First-principles data

## Sn4S5TeSe2 in Cm
DFT-PBEsol results
unit-cell volume: 604.8 Å³
number of atoms in the cell: 24
volume per atom: 25.20 Å³

## IrRu3 in Pmmm
OFR2 results
conventional cell volume (4 atoms): 54.44 Å³

## ErSi2 in P6/mmm
MACE-MPA-0 (machine-learned potential) results
remark: not the ground state
conventional cell volume: 56.40 Å³
number of formula units Z: 1

## SrGePN3 in No. 33
DFT-r2SCAN results
cell volume (Z = 4): 326.2 Å³

## Ca4AgAu2Bi in R-3m
DFT-r2SCAN results
volume of the conventional unit cell (hexagonal axes, 24 atoms): 637.8 Å³

## C40 WSi2
DFT-PBEsol results
cell volume V (Z = 3): 119.7 Å³

## RuCuAg2Co2 in No. 12
MACE-MPA-0 (machine-learned potential) results
cell volume: 343.7 Å³
number of formula units Z: 4

## m-VLaO4
DFT-r2SCAN results
unit cell volume (24 atoms): 333.8 Å³